amorphous tantalum germanium zirconium oxide (Ta0.58Ge0.3Zr0.12O2.29) by r²SCAN+rVV10 (remark: a learned potential made the glass; this method failed its lab check; its conductivities tend to be low) -> harmonic Allen-Feldman heat conductivity at 300 K 0.605 W/(m K), thermal diffusivity at 300 K 0.287 mm²/s
hexagonal La5CuBi3 in P63/mcm by r²SCAN+rVV10 -> minimum La–Cu interatomic distance 3.01 Å, minimum La–Bi interatomic distance 3.32 Å, NN La–La separation 3.37 Å
tetragonal CaLa2Hg3 in P4/mmm by r²SCAN+SOC -> E_form -0.67 eV per atom
tetragonal SrCdBiH in P4/nmm by DFT (r2SCAN) -> effective mass of electrons 0.21 m_e
tetragonal LaYO2Te in I4mm by DFT (r2SCAN) -> ε(0) 22.1
Ag2NiCr2Se6 in C2/m, neutral Ni-on-Cr antisite, 33-atom cell by DFT (r2SCAN) -> mean density of states in a window of roughly ±0.4 eV centred on E_F 0.286 states/eV per atom, degree of spin polarisation around E_F -18.40 %, M_tot per cell 1.802 μB, largest atomic spin magnetic moment 2.993 μB
monoclinic NdCrOS2 in C2/m, 300 K by DFT (r2SCAN) -> a-axis lattice thermal conductivity 7.1 W/(m K), κ_L along b 12 W/(m K), κ_L along c 6.1 W/(m K)
rhombohedral SrCaO2 in R-3m, neutral vacant O site, at the O-rich extreme by DFT (r2SCAN) -> energy of formation 7.10 eV
orthorhombic Pu2Al3Si4 in Cmce by DFT (r2SCAN) -> magnetic moment 1.19 μB per atom
monoclinic K2ReBr6 in C2/m by r²SCAN+rVV10 -> m*_h,b 1.3 m_e, m_h* along c 1.4 m_e
Sr8La3Ru3O21 in P1 by DFT (r2SCAN) -> ΔE_hull 33 meV atom⁻¹, cohesive energy 5.59 eV per atom, ρ 5.59 g/cm³
monoclinic Pb2Zr3S8 in C2/m by hybrid DFT (HSE06) -> calculated energy band gap 1.69 eV